LaB2C (R-3m)
functional: PBEsol
cell volume (hexagonal axes, 36 atoms): 452.8 Å³

CuZnBeSe3 (Cc)
functional: r2SCAN
cell volume: 478.1 Å³
number of atoms in the cell: 24

Ag<sub>2</sub>Bi<sub>2</sub>SO<sub>3</sub> (Imm2, no. 44)
functional: r²SCAN+D3(BJ)
cell volume (16 atoms): 290.6 Å³
volume per atom: 18.16 Å³

CdGa<sub>4</sub>P<sub>4</sub>Se (R3m, no. 160)
functional: PET-OMAD-S (machine-learned potential)
cell volume (hexagonal axes): 643.4 Å³
number of atoms in the cell: 30

CaSi<sub>2</sub>Sb (P-1, no. 2)
functional: r2SCAN
cell volume: 1248 Å³
number of atoms in the cell: 48

intermetallic SrAl<sub>6</sub>Zn<sub>4</sub> (P-6m2, no. 187)
functional: MACE-MPA-0 (machine-learned potential)
cell volume (Z = 1): 197.4 Å³

intermetallic Ba<sub>2</sub>Ir<sub>3</sub>RhGa<sub>10</sub> (Cm, no. 8)
functional: HSE06
cell volume (32 atoms): 652.4 Å³

Cl8TaY (P2)
functional: SevenNet-l3i5+D3(BJ) (machine-learned potential)
cell volume: 281.7 Å³
number of atoms in the cell: 10

ThGeO4 (I41/a)
functional: PBEsol
cell volume: 302.7 Å³
number of atoms in the cell: 24
volume per atom: 12.61 Å³

Zr<sub>2</sub>AsPS<sub>2</sub> (Imm2, no. 44)
functional: r2SCAN
cell volume: 224.9 Å³
number of formula units Z: 2

intermetallic Co<sub>3</sub>Zn<sub>2</sub>Pb (P-3m1, no. 164)
functional: optPBE-vdW
cell volume (6 atoms): 82.35 Å³

Sr<sub>2</sub>ScV<sub>2</sub>O<sub>9</sub> (strontium scandium vanadium oxide) (P2<sub>1</sub>/m, no. 11)
functional: r²SCAN+U
cell volume: 389.5 Å³
number of formula units Z: 2